First-principles data

- GeSn4Te5 [I4/mmm, tetragonal]: r²SCAN unit cell volume 625.5 Å³, number of formula units Z 2
- beta-diplatinum silicide: BEEF-vdW unit cell volume 135.0 Å³, number of formula units Z 3
- ordered Al0.625In0.375Se [Cm, monoclinic]: r2SCAN+D3(BJ) unit cell volume 848.2 Å³, number of atoms in the cell 32, volume per atom 26.51 Å³
- LiSnP [P63mc]: rev-vdW-DF2 unit cell volume (6 atoms) 131.2 Å³
- Ni-Cu-Ga compound NiCuGa4 [P4/mmm, tetragonal]: r²SCAN unit cell volume 91.92 Å³, number of atoms in the cell 6
- AlGeLiSe4 [I-4, tetragonal]: r²SCAN unit cell volume 348.6 Å³, number of formula units Z 2, volume per atom 24.90 Å³
- Fe3Ru2F15 [P-1]: r2SCAN+rVV10 unit cell volume (20 atoms) 236.4 Å³, volume per atom 11.82 Å³
- beryllium aluminum telluride (BeAl2Te4) [I-4, tetragonal]: HSE06+D3 unit cell volume (Z = 2) 379.8 Å³, volume per atom 27.13 Å³
- SbSc5Se4 [R-3m, rhombohedral]: r2SCAN+rVV10 unit cell volume (hexagonal axes, Z = 3) 632.1 Å³, volume per atom 21.07 Å³
- potassium copper zinc fluoride (K2CuZnF6) [P4/mmm, tetragonal]: r²SCAN unit cell volume (Z = 1) 130.8 Å³, volume per atom 13.08 Å³
- BrClCsNaO8 [R3m, rhombohedral]: r²SCAN unit cell volume (hexagonal axes) 579.7 Å³, number of atoms in the cell 36
- Ru2Ni3Ag3 [Pmm2]: SevenNet-l3i5 (machine-learned potential) unit cell volume (8 atoms) 115.1 Å³
- SnGeSi14 [P-4m2]: LDA unit cell volume (16 atoms) 326.2 Å³
- magnesium cadmium zinc oxide (MgCd2Zn2O5) [F222, orthorhombic]: SG4 unit cell volume (40 atoms) 540.0 Å³
- Cd8Mg4STe15Zn4 [P1, triclinic]: HSEsol unit cell volume (32 atoms) 1005 Å³
- Ruddlesden-Popper distrontium titanate: rigid-ion Morse (force field) unit cell volume (Z = 2) 193.8 Å³
- BrCl5Fr2Mn2 [Amm2, orthorhombic]: GGA-PBEsol (remark: not the ground state) unit cell volume (20 atoms) 583.8 Å³, volume per atom 29.19 Å³
- PdPtS2 [Pmm2]: GGA-PBEsol unit cell volume (Z = 2) 146.7 Å³
- lanthanum magnesium rhodium germanide (La2MgRh4Ge3) [P-4m2, tetragonal]: r²SCAN unit cell volume 188.4 Å³, number of formula units Z 1, volume per atom 18.84 Å³
- Cr2F5 (dichromium pentafluoride) [C2/c, monoclinic]: r²SCAN unit cell volume (Z = 4) 356.4 Å³
- cadmium mercury zinc selenide (Cd2HgZnSe4) [P3m1, trigonal]: r²SCAN unit cell volume (8 atoms) 219.4 Å³
- rubidium hafnium chloride (Rb5Hf24Cl29) [C2/m, monoclinic]: r2SCAN+rVV10 unit cell volume 2857 Å³, number of atoms in the cell 116, volume per atom 24.63 Å³
- lanthanum silver silicide (La2AgSi) [Fm-3m, cubic]: r2SCAN+rVV10 unit cell volume (Z = 4) 421.1 Å³
- HfZr2BC [C2/c]: r²SCAN unit cell volume 323.5 Å³, number of atoms in the cell 20